Simulation summary

formula, symmetry, system, functional, remark, result, experiment
tin telluride (SnTe₅), "P2/m, monoclinic", -, r²SCAN+rVV10, -, D(EF) 0.40 per eV per atom, -
Rb2SrCr2O8, R-3m, -, r²SCAN, -, compression modulus 43 GPa, -
ordered In₀.₇₅Al₀.₂₅P₀.₂₅Sb₀.₇₅, "P3m1, trigonal", cell parameters taken from In₃AlPAs₃, r²SCAN, -, computed energy band gap 0.00 eV, -
half-Heusler TiNiSn, "F4̄3m, cubic", -, r²SCAN, -, "highest principal lattice thermal conductivity (LTC) at 300 K from an r2SCAN phonon BTE calculation 17.70 W/(m·K); isotopically pure average lattice thermal conductivity at 300 K (r2SCAN, BTE) 18.71 W/(m·K); 4ph scattering rate Γ_4ph normalised by the total rate for heat-carrying modes at 300 K (BTE with r2SCAN force constants) 3.2 %; thermal-conductivity-weighted median phonon mean free path at 300 K from r2SCAN BTE calculations 102.9 nm; r2SCAN phonon thermal conductivity in the a direction at 300 K from Boltzmann transport theory 17.70 W/(m·K); BTE-calculated b-direction phonon thermal conductivity κph at 300 K in r2SCAN 17.70 W/(m·K)", "thermal conductivity 8 W/(m K) (half-Heusler, polycrystal, 298 K, approximate, total, arc melted and annealed, steady state)"
rubidium copper oxide (Rb₃CuO₂), "P2₁/c, monoclinic", -, HSE, -, computed direct band gap 3.06 eV; computed band gap including spin-orbit coupling 3.05 eV, -
C2 Sc3 Se2 Y1, "P3m1, trigonal", -, r²SCAN, -, plasma energy 0.66 eV; root mean square (RMS) electron velocity on the Fermi surface 2.88 ×10⁵ m/s; product of electrical resistivity ρ and carrier mean free path λ 342 ×10⁻¹⁶ Ω m²; smallest intraband plasma frequency 0.54 eV; largest principal plasma frequency 0.72 eV; figure of merit ρλ along the optimal transport axis 299 ×10⁻¹⁶ Ω m², -
Pb2O3, P21/c, +2% uniaxial strain along [100], SevenNet-l3i5 (machine-learned potential), -, elastic strain energy 1.950 meV per atom; stress along the uniaxial loading direction (positive for tension) 1.901 GPa, -
hafnium nitride (Hf₂N), "P4₂/mnm, tetragonal", (111) surface, "the study of a molecule's splitting in DFT (r²SCAN, on a path from the gas that only a learned potential relaxed)", on the N side of (111), kinetic barrier to dissociative adsorption of H₂O gas with the r2SCAN meta-GGA 0.00 eV, -
rhodium tin antimonide (Rh₄SnSb), "Cmcm, orthorhombic", -, r²SCAN, -, "CIELAB lightness 82; CIELAB a* (+ red, − green) -2; CIELAB b* 8; C* 9", -
barium indium neptunium bromide (BaInNpBr₆), "P3̄1c, trigonal", -, r²SCAN+U, -, electric field gradient Vzz at Ba 5.31 ×10²¹ V/m²; asymmetry parameter of the electric field gradient at Ba 0.00; unsigned quadrupole coupling constant (QCC) of Ba 30.3 MHz; highest Ba NQR frequency 15.2 MHz; electric field gradient Vzz at In 1.20 ×10²¹ V/m²; asymmetry parameter of the electric field gradient at In 0.00, -
ordered Sn₀.₅Ge₀.₅Te, "R3m, rhombohedral", "temperature: 600, bands: hse06, carriers: holes, doping: 19", r²SCAN's bands fitted to HSE06's (with spin-orbit coupling), -, Eg used (HSE06+SOC) 0.41 eV, -
CsGaS2-mC16, C2/c, -, r²SCAN+rVV10, -, root mean square displacement (RMSD) of S along the crystallographic a axis at 298 K 0.151 Å; rms displacement u_rms of S along [010] at T = 298 K 0.154 Å; rms thermal displacement of S atoms parallel to c at 298 K 0.121 Å, -